DFT results

When Li2ZrTeO6 in R3 is calculated with MACE-MPA-0+D3(BJ) (machine-learned potential), the volume of the conventional unit cell (hexagonal axes) is 329.4 Å³ and the number of atoms in the cell is 30. We ran r2SCAN on Ag5Zn4Al in P4/mmm and found that its conventional cell volume is 156.2 Å³ and its number of atoms in the cell is 10. When lead(II) telluride (PbTe) in Cmcm is calculated with r2SCAN+rVV10, the unit-cell volume (Z = 4) is 270.3 Å³. We ran r2SCAN on Ca2Pt2Tl in Immm and found that its volume of the unit cell (Z = 2) is 228.3 Å³.